DFT results

formula	symmetry	system	functional	remark	result	experimental value
orthorhombic tungsten(VI) fluoride	-	-	r2SCAN+rVV10	-	hydrostatic pressure coefficient of the energy gap -49.1 meV/GPa; calculated dE_g/d ln V 0.74 eV; calculated slope of the minimum direct gap vs. ln(V/V_0) 0.74 eV; modulus of hydrostatic compression 15.1 GPa	-
ordered BaTe0.75Se0.25	Cmmm, orthorhombic	p-type carriers	r2SCAN with spin–orbit coupling	-	maximum S²σ/τ at 600 K for abs(S) ≥ 100 μV/K 21 ×10¹⁰ W/(m K² s)	-
ilmenite-type ZnGeO3	R-3	neutral Zn vacancy, Zn-rich	DFT (r2SCAN)	-	ΔE_f 6.8 eV	-
InScSr	P4/nmm, tetragonal	-	DFT (r2SCAN)	-	mean Bader atomic volume of strontium 24.6 Å^3; mean Bader atomic volume of scandium 15.3 Å^3; mean Bader atomic volume of indium 57.2 Å^3	-
Lu5BiTe4	Immm	-	hybrid DFT (HSE06)	-	volume per atom 28 Å³/atom	-
Zn3(AsO4)2·4H2O	P-1, triclinic	n-type carriers	r2SCAN with spin–orbit coupling	-	absolute Seebeck coefficient S(T = 900 K) at doping level N = 1e+18 cm⁻³ -529 μV K⁻¹; absolute Seebeck coefficient S(T = 900 K) at doping level N = 1e+19 cm⁻³ -332 μV K⁻¹; absolute Seebeck coefficient S(T = 900 K) at doping level N = 1e+20 cm⁻³ -152 μV K⁻¹	-
GeFBr	C2/m, monoclinic	-	r2SCAN+rVV10	-	m_h* (harmonic average over directions) 0.869 m_e	-
C6H5IN2O2	P-1, triclinic	-	r2SCAN+rVV10 shifted to the HSE06 gap	-	n(0) 1.99; ε_inf 3.95; index of refraction at 589 nm 2.20; zero-frequency electronic birefringence Δn(0) 0.685; 589 nm birefringence 1.011; optical absorption edge at 1 μm⁻¹ (direct transitions only) 2.38 eV	-
Ag2Zr3	I4/mmm, tetragonal	-	DFT (r2SCAN)	-	g(E_F) 0.68 per eV per atom	-
IrNiTe4	P2/m, monoclinic	-	r2SCAN+rVV10	-	number of electrons in occupied 3d states per Ni atom 8.8; E_F-referenced center of mass of the occupied Ni 3d partial DOS -2.36 eV; number of electrons in occupied 5d states per Ir atom 8.1; E_F-referenced center of mass of the occupied Ir 5d partial DOS -2.93 eV; number of electrons in occupied 5s states per Te atom 1.9; E_F-referenced center of mass of the occupied Te 5s partial DOS -11.67 eV	-
single-layer SnS/Pt(100)	-	-	r2SCAN+rVV10	the sheet didn't stay whole	unrelaxed interfacial cleavage energy 2.442 J/m²; interlayer distance 2.139 Å; contact work function 5.814 eV; vacuum level change (sheet-covered minus bare surface) -1.671 eV	-
Al3Zr5HfN3	Cm, monoclinic	constrained to the HfZr5Ga3N3 lattice	DFT (r2SCAN)	-	lowest zone-centre optic mode frequency (negative when imaginary) 89.32 cm⁻¹	-
MnBa2I6	P2_1/c, monoclinic	-	r2SCAN+U+rVV10	-	minimum Mn–I interatomic distance 2.86 Å; minimum Ba–I interatomic distance 3.45 Å	-
CaMgAsI	R-3m	-	r2SCAN+rVV10	-	IE (monolayer) 6.04 eV; electron affinity E_EA of the free-standing monolayer 3.79 eV; monolayer thickness between outermost atomic centers 10.72 Å; monolayer strain on release from the crystal 0.0 %; interlayer distance in the bulk crystal 14.20 Å; closest atomic contact between neighboring layers 4.29 Å	-
mitrofanovite Pt3Te4	R-3m	-	r2SCAN+rVV10	-	ΔE_f -0.4 eV per atom	-
In6Hg3P5S4	I-4m2, tetragonal	-	DFT-PBEsol	-	elastic shear modulus 19 GPa; E-modulus 50 GPa	-
W5Nb3	Im-3m, cubic	(110) facet	DFT (r2SCAN)	on the NbW3 side of (110), next to W	r2SCAN H2* dissociation barrier 0.03 eV; energy of the H2 dissociation transition state with the r2SCAN functional -0.32 eV	-
Al2AuZr2	P4/mbm, tetragonal	-	PET-OMat-S (machine-learned potential)	-	K_0 110 GPa	-
BiAgRb2	Cmcm, orthorhombic	-	r2SCAN+rVV10	-	electron effective mass m_e* along the b direction 0.18 m_e; c-axis electron effective mass 0.21 m_e; electron effective mass along the a axis 0.25 m_e	-
Ba3GdScS6	R-3c	-	r2SCAN+rVV10	-	effective density of states at the valence band edge at room temperature 8e+19 cm^-3; separation of the two highest valence bands in the VBM spin channel 0.00 eV; energy offset to the valence-band maximum of the other spin channel 0.06 eV	-
BaSmCuO5B	P4bm, tetragonal	-	r2SCAN+U	-	mean Bader effective charge Q_B of Ba 1.59 e; mean Bader effective charge Q_B of Sm 2.23 e; mean Bader effective charge Q_B of Cu 1.13 e; mean Bader effective charge Q_B of B 2.41 e; mean Bader effective charge Q_B of O -1.47 e	-
film of orthorhombic BaSiO3(001) on hexagonal MoS2(0001)	-	-	r2SCAN+rVV10	-	ideal work of separation (W_sep) 0.34 J/m²; shortest distance across the interface 2.98 Å; interfacial dipole shift -0.48 eV	-
KAgCO3	Pcca	-	DFT (r2SCAN)	-	elastic shear modulus 17.4 GPa; E-modulus 45.6 GPa; negative ratio of transverse to axial strain 0.31; D_calc 3.99 g/cm3; modulus of hydrostatic compression 36.3 GPa; universal anisotropy index A^U 1.8	KAgCO3 (phase not stated): density 3.769 g/cm³
ordered Hf0.75Zr0.25N	P4/mmm, tetragonal	-	mBEEF	-	DOS near E_F (about ±0.2 eV) 0.287 states/eV per atom	-